Simulation summary

With DFT (r2SCAN), we obtain for the Sc-Ru-Ga compound ScRu₂Ga [P4/mmm] a plasma frequency of 5.82 eV, a rms Fermi velocity of 4.86 ×10⁵ m/s, a resistivity times mean free path of 7.83 ×10⁻¹⁶ Ω m², a lowest plasma frequency of 5.34 eV, a highest plasma frequency of 6.67 eV and a resistivity times mean free path along best axis of 5.80 ×10⁻¹⁶ Ω m².
Calculations on rock-salt NbN(100) grown on cubic SrTl(100) with r2SCAN+rVV10 yield a work of separation of 1.25 J/m², a shortest distance across of 2.63 Å and a contact potential of -0.956 eV.
Calculations on holes in PbTi2O5 [Pmmn] with HSE06+SOC yield a Seebeck coefficient at 300 K (doping 1e+18 per cm³) of 615 μV/K, a Seebeck coefficient at 300 K (doping 1e+19 per cm³) of 418 μV/K, a Seebeck coefficient at 300 K (doping 1e+20 per cm³) of 227 μV/K and a Seebeck coefficient at 300 K (doping 1e+21 per cm³) of 74 μV/K.
Calculations on Mg at a substitutional site adjacent to interstitial C in cubic diamond (C) with DFT (r2SCAN) yield a transition level above valence band (-1/-2) of 3.96 eV.
With DFT (r2SCAN), we obtain for tin-119 Mössbauer spectra of Mg-Co-Pd-Sn compound Mg₃CoPd₂Sn₃ [P6̄2m] an isomer shift against CaSnO3 or SnO2 (Sn) of 1.88 mm/s, a quadrupole splitting (Sn) of -0.88 mm/s, a field gradient Vzz (Sn) of 10.1 ×10²¹ V/m² and a field gradient's asymmetry (Sn) of 0.53.
Calculations on ordered Zr₀.₅Ti₀.₅Fe₂ [P3̄m1] with DFT (r2SCAN) yield an electrons per atom (filled shells, Zr 4d) of 3.2, a band centre from the Fermi level (filled shells, Zr 4d) of -2.40 eV, an electrons per atom (filled shells, Ti 3d) of 2.9, a band centre from the Fermi level (filled shells, Ti 3d) of -1.97 eV, an electrons per atom (filled shells, Fe 3d) of 6.8 and a band centre from the Fermi level (filled shells, Fe 3d) of -2.63 eV.
Calculations on Cd3ZnTe4 [I-42m] with Boltzmann equation in r2SCAN+rVV10 yield a share of the lattice thermal conductivity that is tunnelling between modes at 300 K by the Boltzmann equation in r2SCAN of 2.51 %, a ratio of the best direction's lattice thermal conductivity to the worst's at 300 K by the Boltzmann equation in r2SCAN of 1.12, a lattice thermal conductivity in its worst direction at 300 K by the Boltzmann equation in r2SCAN of 3.93 W/(m K), a mean width of the phonons, as a share of their frequency, at 300 K by the Boltzmann equation in r2SCAN of 2.00 % and a mean lattice thermal conductivity in r2SCAN with dispersion forces at 300 K of 4.24 W/(m K).
Calculations on CH₃Cl [Cmc2₁] (at 3 GPa) with HSE06+D3 yield a lowest optical phonon at the zone centre (negative if imaginary) of 96.78 cm⁻¹.
With DFT (r2SCAN), we obtain for GeLa₆S₂Te₃ [C2/m] (-1.2% uniaxial strain parallel to [010]) a density of states within about 0.4 eV of the Fermi level of 0.456 states/eV per atom, an energy relative to the unstrained cell of 0.953 meV/atom and a uniaxial stress, positive in tension of -0.855 GPa.
With r2SCAN+U, we obtain for BaNiIrO₆ (barium nickel iridium oxide) [P312] a rms displacement along one axis at 0 K (Ba) of 0.039 Å, a rms displacement along one axis at 0 K (Ni) of 0.035 Å, a rms displacement along one axis at 0 K (Ir) of 0.028 Å and a rms displacement along one axis at 0 K (O) of 0.057 Å.
With DFT (r2SCAN), we obtain for Zr3Ti2Ga3 [P63/mcm] a reflectance (450 nm) of 46 %, a reflectance (550 nm) of 55 %, a reflectance (633 nm) of 53 % and a reflectance (650 nm) of 54 %.
Calculations on AlGeSe [R-3m] with r2SCAN+rVV10 yield a quadrupole coupling size (Ge) of 16.5 MHz, a highest NQR line (Ge) of 2.75 MHz, a field gradient Vzz (Se) of -13.2 ×10²¹ V/m² and a field gradient's asymmetry (Se) of 0.00.
Calculations on the ordered Hg₀.₄Cd₀.₆Se₀.₂S₀.₈(1110) surface [I4̄m2] (top layer Hg₂Cd₃SeS₄, then Hg₂Cd₃SeS₄, from the bulk band edges) with hybrid DFT (HSE06) yield a surface electron affinity of 5.10 eV.
Calculations on ScCo3Si7 [R-3c] with DFT (r2SCAN) yield an elastic constant (C11) of 319 GPa, an elastic constant (C12) of 91.1 GPa, an elastic constant (C13) of 90.6 GPa, an elastic constant (C33) of 389 GPa, an elastic constant (C44) of 136 GPa and an elastic constant (C14) of -2.3 GPa.
Calculations on La2Pd3As [Fmmm] with DFT (r2SCAN) yield a calculated band gap of 0.00 eV.
With HSE03, we obtain for AsN₆PZn₄ [Cm] (biaxial ε∥ = +1%, (010) plane) a calculated band gap of 3.13 eV.
With DFT (r2SCAN), we obtain for the Li-Mg-Pd-Sn compound Li₂MgPd₂Sn₂ [R3̄m] a states at Fermi level with spin-orbit coupling of 0.25 per eV per atom.
Calculations on AgUI₆ (silver uranium iodide) [P3̄1m] with r2SCAN+rVV10 shifted to the HSE06 gap yield a refractive index at long wavelengths of 2.40, an electronic permittivity of 5.75, a refractive index at 589 nm of 2.51, a birefringence at long wavelengths of 0.121, a birefringence at 589 nm of 0.365 and an onset of direct absorption at 1 per μm of 1.58 eV.
With DFT (LDA), we obtain for Ca₄ZnO₅ (calcium zinc oxide) [I4] (biaxial ε∥ = +0.5%, (001) plane) a calculated smallest direct gap of 3.157 eV.
Calculations on CsGdHgS3 [Cmcm] with r2SCAN+rVV10 yield a mean Bader charge (Cs) of 0.83 e, a mean Bader charge (Gd) of 1.94 e, a mean Bader charge (Hg) of 0.39 e and a mean Bader charge (S) of -1.05 e.
With DFT (r2SCAN), we obtain for cubic Laves phase LuAl2 [Fd-3m] a bulk modulus of 91 GPa.
With PBEsol+D3(BJ)+U, we obtain for Cd₂HgSnS₄ (cadmium mercury tin sulfide) [Pmm2] a volume of 26.1 Å³ per atom.
Calculations on the Ba-Cu-Al compound Ba₂CuAl [R3m] with r2SCAN+rVV10 yield an exfoliation energy of 29.1 meV/Å², an exfoliation energy of 128 meV/atom, a layer states at Fermi level of 0.22 per eV per atom, a layer band overlap of 0.21 eV and a layer work function of 2.38 eV.
Calculations on Tl2OsBr4Cl2 [C2/m] with r2SCAN+rVV10 yield an electrons per atom (filled shells, Tl 6s) of 2.0, a band centre from the valence band top (filled shells, Tl 6s) of -4.20 eV, an electrons per atom (filled shells, Tl 6p) of 0.8, an electrons per atom (filled shells, Os 5d) of 6.2, a band centre from the valence band top (filled shells, Os 5d) of -3.33 eV and an electrons per atom (filled shells, Br 4p) of 5.3.
With DFT (r2SCAN), we obtain for Ti₈ZnC₄ (titanium zinc carbide) [C2/m] a resistivity times mean free path along worst axis of 26.5 ×10⁻¹⁶ Ω m².
Calculations on CGaV₂ MAX phase (+2.4% uniaxial strain parallel to [112̄0]) with DFT (LDA) yield a density of states within about 0.2 eV of the Fermi level of 0.550 states/eV per atom, an energy relative to the unstrained cell of 6.154 meV/atom and a uniaxial stress, positive in tension of 7.186 GPa.
With DFT (r2SCAN), we obtain for the Fe-Ni-Au compound FeNi₂Au [R3̄m] a formation energy of 0.10 eV per atom.
With DFT (r2SCAN), we obtain for BrClEu₂H₂ [P4mm] an electron effective mass of 0.63 electron masses.
Calculations on amorphous N34H33Si33 at 2.210 g/cm³ with r2SCAN+rVV10 (remark: a learned potential made the glass) yield a Young's modulus of 101.677 GPa, a mean bond length of 1.750 Å, a formation energy of -0.663 eV/atom and a pressure of 0.399 GPa.
Calculations on Sc₂Ni₁₂P₇ (scandium nickel phosphide) [P6̄] with DFT (r2SCAN) yield a density of 6.82 g/cm³, an energy above competing phases of -27 meV/atom, a cohesive energy of 4.97 eV/atom and a states at Fermi level of 0.52 per eV per atom.
With r2SCAN+rVV10, we obtain for the Sr-Ca-Bi compound Sr₄Ca₂Bi₅ [Ibam] a states at Fermi level with spin-orbit coupling of 0.28 per eV per atom.
Calculations on HgNpCl₃ (mercury neptunium chloride) [P1̄] with hybrid DFT (HSE06) yield a calculated band gap of 2.84 eV.